{"formula": "NaCdP", "sg": "P6₃/mmc, No. 194", "xc": "r2SCAN meta-GGA", "cell volume [Å³]": 135.4, "number of formula units Z": 2, "volume per atom [Å³]": 22.56}
{"formula": "AlTi3O8", "sg": "P2/m", "xc": "r2SCAN+U", "cell volume (Z = 1) [Å³]": 121.9}
{"formula": "InNbS₂", "sg": "P6̄m2, No. 187", "xc": "r2SCAN meta-GGA", "cell volume (Z = 1) [Å³]": 83.36, "volume per atom [Å³]": 20.84}
{"formula": "KBiHgSe3", "sg": "P21/m", "xc": "r2SCAN+rVV10", "cell volume (12 atoms) [Å³]": 363.5}
{"formula": "Ti₃Ir₂NiPb₂Si", "sg": "Amm2, No. 38", "xc": "SevenNet-l3i5 (machine-learned potential)", "cell volume [Å³]": 315.8, "number of atoms in the cell": 18}
{"formula": "PdAl", "sg": "R3̄m, No. 166", "xc": "TM", "cell volume (hexagonal axes, Z = 3) [Å³]": 84.57, "volume per atom [Å³]": 14.09}
{"formula": "LaFe₉Si₄", "sg": "I4/mcm, No. 140", "xc": "r2SCAN meta-GGA", "cell volume [Å³]": 757.1, "number of formula units Z": 4, "volume per atom [Å³]": 13.52}
{"formula": "Hf₃SiC₂", "sg": "P6₃/mmc, No. 194", "xc": "r2SCAN meta-GGA", "cell volume (Z = 2) [Å³]": 174.1, "volume per atom [Å³]": 14.51}
{"formula": "TiSn₉O₂₀", "sg": "C2/m, No. 12", "xc": "r2SCAN meta-GGA", "cell volume [Å³]": 715.2, "number of formula units Z": 2}
{"formula": "GeTe", "sg": "F4̄3m, No. 216", "xc": "optB88-vdW", "cell volume [Å³]": 315.0, "number of formula units Z": 4, "volume per atom [Å³]": 39.38}
{"formula": "MgRu₂Se₅", "sg": "Pmn2₁, No. 31", "xc": "r2SCAN+rVV10", "cell volume [Å³]": 1493, "number of atoms in the cell": 80}
{"formula": "AuSiAs", "sg": "R3m, No. 160", "xc": "r2SCAN meta-GGA", "cell volume (hexagonal axes, 9 atoms) [Å³]": 203.8, "volume per atom [Å³]": 22.65}
{"formula": "Li₂BrCl", "sg": "R3̄m, No. 166", "xc": "DFT (PBEsol)", "cell volume (hexagonal axes) [Å³]": 216.1, "number of atoms in the cell": 12}
{"formula": "Ti2GaN", "sg": "P63/mmc", "xc": "HSE06 hybrid DFT", "cell volume [Å³]": 102.1, "number of formula units Z": 2}
{"formula": "Tl₃SbS₃", "sg": "R3m, No. 160", "xc": "HSEsol", "cell volume (hexagonal axes, Z = 3) [Å³]": 576.0}
{"formula": "delafossite CuRhO₂", "xc": "DFT (PBEsol)", "cell volume (hexagonal axes, Z = 3) [Å³]": 138.4}
{"formula": "In₃B₂NAs₄", "sg": "R3m, No. 160", "xc": "MACE-MPA-0 (machine-learned potential)", "cell volume (hexagonal axes, Z = 3) [Å³]": 607.2, "volume per atom [Å³]": 20.24}
{"formula": "MnIrGe", "sg": "P6̄2m, No. 189", "xc": "r2SCAN meta-GGA", "cell volume (Z = 3) [Å³]": 135.2}
{"formula": "double perovskite Sr₂YTaO₆", "xc": "r2SCAN meta-GGA", "cell volume [Å³]": 281.8, "number of atoms in the cell": 20}
{"formula": "Se₂S", "sg": "P1, No. 1", "xc": "HSE06+D3", "cell volume [Å³]": 195.9, "number of atoms in the cell": 6}
{"formula": "Ca₂CdBi₂", "sg": "Cmc2₁, No. 36", "xc": "DFT (PBEsol)", "cell volume (Z = 4) [Å³]": 600.3}
{"formula": "Lu₂MnPt₂", "sg": "Immm, No. 71", "xc": "r2SCAN meta-GGA", "cell volume [Å³]": 199.1, "number of formula units Z": 2, "volume per atom [Å³]": 19.91}
{"formula": "NaO2Cl", "sg": "C2/c", "xc": "DFT (PBEsol)", "cell volume (Z = 4) [Å³]": 240.7}
{"formula": "Cd2SSe", "sg": "P4/mmm", "xc": "DFT (PBEsol)", "cell volume (4 atoms) [Å³]": 84.33, "volume per atom [Å³]": 21.08}
{"formula": "Hf3VAl2C2", "sg": "P3m1", "xc": "r2SCAN meta-GGA", "cell volume [Å³]": 122.8, "number of formula units Z": 1}
{"formula": "K₂MoTcO₆", "sg": "Fm3̄m, No. 225", "xc": "r2SCAN+U", "cell volume (40 atoms) [Å³]": 478.4, "volume per atom [Å³]": 11.96}
{"formula": "Ba₂PrNbO₆", "sg": "R3̄, No. 148", "xc": "r2SCAN meta-GGA", "cell volume (hexagonal axes, 30 atoms) [Å³]": 482.1, "volume per atom [Å³]": 16.07}
{"formula": "TiTaRh₅Pt", "sg": "Pmm2, No. 25", "xc": "PET-OMat-S (machine-learned potential)", "cell volume (Z = 1) [Å³]": 117.3}
{"formula": "Na₄Ni₂AlGaF₁₄", "sg": "C2/m, No. 12", "xc": "r2SCAN meta-GGA", "remark": "not the ground state", "cell volume (44 atoms) [Å³]": 525.3, "volume per atom [Å³]": 11.94}
{"formula": "AuSnSb", "sg": "F4̄3m, No. 216", "xc": "DFT (PBEsol)", "cell volume [Å³]": 304.2, "number of formula units Z": 4}
{"formula": "hexagonal Pd₂Ge", "sg": "P6̄2m, No. 189", "xc": "r2SCAN meta-GGA", "cell volume [Å³]": 135.3, "number of formula units Z": 3}
{"formula": "Ba2ZnCu", "sg": "P4/mmm", "xc": "DFT (PBEsol)", "cell volume [Å³]": 120.4, "number of formula units Z": 1, "volume per atom [Å³]": 30.10}